Ga₉Pt₂Sc₃ in Immm by r2SCAN → reflectance (450 nm) 56 %, reflectance (550 nm) 56 %, reflectance (633 nm) 58 %, reflectance (650 nm) 58 %
Y12Fe6In in Im-3 by r2SCAN → electrons per atom (filled shells, Y 4d) 2.1, band centre from the Fermi level (filled shells, Y 4d) -1.42 eV, electrons per atom (filled shells, Fe 3d) 6.8, band centre from the Fermi level (filled shells, Fe 3d) -2.23 eV, electrons per atom (filled shells, In 5s) 1.2, band centre from the Fermi level (filled shells, In 5s) -5.57 eV
Pt in place of Sc at the interface of Sc3Si5(11-20) on Si(001), 1.12×10¹⁴ per cm² by HSE06 (remark: another sort of site lies lower; an idealized interface; the same calculation in r2SCAN failed its lab check) → electron barrier 0.26 eV, hole barrier 0.89 eV
Na₃OPS₃ in Cmc2₁ by r2SCAN → field gradient Vzz (P) -2.23 ×10²¹ V/m², field gradient's asymmetry (P) 0.74, field gradient Vzz (O) 9.20 ×10²¹ V/m², field gradient's asymmetry (O) 0.05, quadrupole coupling size (O) 5.69 MHz, highest NQR line (O) 1.71 MHz
pyrochlore Lu₂O₇Ti₂, (001) in-plane biaxial strain of +1% by PBEsol → lowest optical phonon at the zone centre (negative if imaginary) -58.15 cm⁻¹, mean electronic relative permittivity 6.099, long-wavelength refractive index (mean over directions) 2.470, birefringence (extraordinary less ordinary index) -0.015
C₄H₇KO₆ in Cc by r2SCAN+rVV10 → electron density of states mass 3.7 m_e, effective density of conduction states at 300 K 1.8e+20 per cm³, distance to the next conduction band 0.12 eV, hole mass 12 m_e, hole density of states mass 19 m_e, effective density of valence states at 300 K 2.1e+21 per cm³
FeHf₃ in Pnma by LDA (remark: doubtful: it includes the strain energy of another functional's geometry) → formation energy -0.2 eV per atom
Mg₂N₂Zr in P-3m1, under uniaxial strain of -3% in the [0001] direction, other dimensions fixed by PET-OMat-S (machine-learned potential) → lowest optical phonon at the zone centre (negative if imaginary) 174.5 cm⁻¹
Heusler Rh2MnGe in Fm-3m by LAK → spin moment of Rh 0.61 μB, spin moment of Mn 3.96 μB
Ge₂LaMgPd₂ in P-3m1 by r2SCAN → volume 19 Å³ per atom
Ba₄CuN₃ in P2/m by r2SCAN → density 5.01 g/cm³, energy above competing phases 61 meV/atom, cohesive energy 3.82 eV/atom, states at Fermi level 0.23 per eV per atom
Rh3Pt in Pm-3m by r2SCAN → unscreened plasma energy of free electrons 9.47 eV, lowest plasmon 8.67 eV, plasmonic quality −ε1/ε2 at 633 nm 1.1, sunlight absorbed by an opaque piece 17 %, daylight through a 10 nm film 11 %, mean interband ε2 from 800 to 2500 nm 57
Pt₂SSeTe₂ in R3m by rVV10 → volume 24 Å³ per atom
Zr4O in R-3, (0001) surface, ending in 3 Zr over O and 3 Zr and, on the other side, ending in O over 3 Zr and 3 Zr by r2SCAN → mean surface energy 1.81 J/m², mean tensile surface stress averaged over directions 0.6 N/m
Ag₂Se₂SnTe in Cmc2₁ by r2SCAN+rVV10 → bulk modulus 47 GPa
B₃SnTa₄ in P6₃/mmc by r2SCAN → shear modulus 129 GPa, Young's modulus 321 GPa, Poisson ratio 0.25, density 12.9 g/cm³, hydrostatic bulk modulus 210 GPa, universal anisotropy index 0.17
HgMgSe₄Zn₂ in I-42m by r2SCAN + SOC → undoped conductivity over relaxation time (900 K) 0.00098 ×10¹⁸ per Ω m s
B₆Co₂₁V₂ in Fm-3m by r2SCAN → mean phonon frequency (V) 212 cm-1, mean phonon frequency (Co) 229 cm-1, mean phonon frequency (B) 529 cm-1
Cd2(SO4)(OH)2 in C2/c by r2SCAN → field gradient Vzz (Cd) -12.3 ×10²¹ V/m², field gradient's asymmetry (Cd) 0.41, field gradient Vzz (H) 3.98 ×10²¹ V/m², field gradient's asymmetry (H) 0.03, quadrupole coupling size (H) 0.275 MHz, highest NQR line (H) 0.209 MHz
F₃Rh in R-3c, S substitutional on F (SF), in the growth regime where the defect forms most readily by r2SCAN with HSE06 band edges → formation energy with Fermi level at valence band top (charge 0) 1.23 eV, formation energy with Fermi level at valence band top (charge -1) 4.08 eV
Cd₂MgO₃ in Cc by r2SCAN → powder d 16.9 pm/V, largest d with pump and harmonic polarised alike 29.1 pm/V, Miller ratio 0.407 pm/V
CdB₃O₃(OH)₅·H₂O in P-1 by r2SCAN+rVV10 → electron density of states mass 0.56 m_e, effective density of conduction states at 300 K 1e+19 per cm³, distance to the next conduction band 1.84 eV, hole mass 17 m_e, hole density of states mass 19 m_e, effective density of valence states at 300 K 2.1e+21 per cm³
CoGa₂Se₄(001) surface in I-4, terminated by a half layer of Ga, with 2 Se beneath by r2SCAN → surface energy 0.7 J/m²
C12H8CdN8 in C2/c by r2SCAN+rVV10 → energy above hull 262 meV/atom, cohesive energy 5.10 eV/atom, density 2.07 g/cm³